## Li3Tb2SbS6 in C2/m, #12
r²SCAN results
effective electron mass at 2° to the ab-plane normal: 0.55 m_e
electron effective mass at 2° from the a axis: 0.66 m_e
electron effective mass along [010]: 0.70 m_e